According to HSE06+SOC, BaCaAs2 [P-6m2] has a Seebeck coefficient at zero doping and T = 300 K of -409 μV K⁻¹, a Seebeck coefficient at zero doping and T = 600 K of -249 μV K⁻¹ and a Seebeck coefficient at zero doping and T = 900 K of -200 μV K⁻¹. According to DFT-r2SCAN, Fe6AlGaSi4 [I4/mmm] (-1.5% uniaxial strain along [001]) has a frequency of the lowest Γ-point optical mode (negative values denote imaginary frequencies) of 147.0 1/cm. According to DFT-r2SCAN, cesium uranium ruthenium oxide (Cs2URu3O12) [R-3m] has an average Cs Bader charge of 0.92 e, an average U Bader charge of 3.00 e, an average Ru Bader charge of 2.23 e and an average O Bader charge of -0.96 e. According to DFT-r2SCAN, intermetallic Y3Mg9Ag2 [Immm] has a Vzz(Ag) of -3.90 ×10²¹ V/m² and a quadrupole asymmetry parameter for silver of 0.47. According to DFT-r2SCAN, intermetallic Y3Mg3Cu2Ga [P-62m] has a V/N of 22 Å³/atom. According to r2SCAN+rVV10 with HSE06 band edges, the hexagonal niobium nitride (10-12)/tellurium(10-10) contact (remark: this method failed a lab check: a barrier's change between two metals on one substrate) has a φBn of 0.10 eV and a φBp of 0.31 eV. According to DFT-r2SCAN, intermetallic V3Rh4Pt [Pmma] has a V/N of 14 Å³/atom. At the r2SCAN+U level, Li3Mg2MoO6 [C2/m] shows a minimum Mo–O interatomic distance of 1.91 Å, a minimum Mg–O interatomic distance of 2.06 Å and a minimum Li–O interatomic distance of 2.10 Å. According to r2SCAN shifted to the HSE06 gap, sodium copper fluoride (NaCuF4) [Cmc2_1] has a long-wavelength refractive index of 1.74, an optical dielectric constant of 3.04, a n at 589 nm of 1.84, a long-wavelength refractive-index anisotropy of 0.134, a Δn at 589 nm of 0.183 and an Abbe no. of 9.9. According to r2SCAN+SOC, zinc indium gallium oxide (ZnInGaO4) [Cmcm] has a valence-band spin splitting of 0.00 meV, a spin-splitting parameter α of the valence band of 0.00 eV Å, a conduction-band spin splitting of 0.00 meV and a k-linear conduction-band spin-splitting coefficient of 0.00 eV Å. At the DFT-r2SCAN level, dysprosium tin oxide (Dy2Sn2O7) [Fd-3m] shows a phonon free energy Fph(50 K) of 64 meV/atom, a phonon free energy Fph(100 K) of 62 meV/atom, a phonon free energy Fph(200 K) of 52 meV/atom, a phonon free energy Fph(298 K) of 34 meV/atom, a phonon free energy Fph(600 K) of -57 meV/atom and a phonon free energy Fph(1000 K) of -233 meV/atom. According to EAM (force field), Au2Cu3 [R-3m] (remark: without LO-TO splitting) has an ω_max(Γ) of 214 1/cm.